| crystal | space group | case | method | remark | result |
|---|---|---|---|---|---|
| Ni3Co2 | I4/mmm, No. 139 | - | DFT-r2SCAN | - | net magnetization 1.17 μB/atom |
| HfV2O7 | Pa-3 | O vacancy, site 24d at 0.06 0.7 0.41 | r2SCAN with HSE06 band edges | further charges may be stable | zero-phonon transition energy for hole capture by the q = +1 defect 3.16 eV; mean phonon energy E_ph for capture of a hole by the +1 charge state 99 meV; luminescence peak if a centre of charge +1 captures a hole radiatively 2.53 eV |
| Fm-3m Co(110) on Pnma NiSi(001) | - | - | r2SCAN+rVV10 | - | work of separation 4.08 J/m²; shortest interatomic distance across the interface 2.31 Å; ΔΦ (Co relative to NiSi) -0.17 eV |
| NiAlPt | P3m1, No. 156 | - | SevenNet-0 (machine-learned potential) | - | atomic volume 14.0 A^3/atom |
| Sr4CrMoO8 | C2/m | - | GW (G₀W₀@r2SCAN) | - | calculated VBM–CBM gap 1.64 eV |
| MoV2TiO10 | P4, No. 75 | v_{O}⁰ defect (next to 1 Mo), supercell of 28 atoms | DD-PBE0 | - | calculated E_gap (HOMO-LUMO) 1.575 eV; total spin moment per cell 2 Bohr magnetons |
| In3RuSc3Si2 | P-62m, No. 189 | - | DFT-r2SCAN | - | real relative permittivity (n² − k²) at 633 nm 12; imaginary permittivity ε″ at 633 nm 17 |
| La3ScP5 | P63/mcm | - | DFT-r2SCAN | - | La 5d projected DOS at the Fermi level (states/eV per La atom) 0.075; La 4f projected DOS at the Fermi level (states/eV per La atom) 0.058; Sc 3d projected DOS at the Fermi level (states/eV per Sc atom) 0.099; P 3p projected DOS at the Fermi level (states/eV per P atom) 0.37 |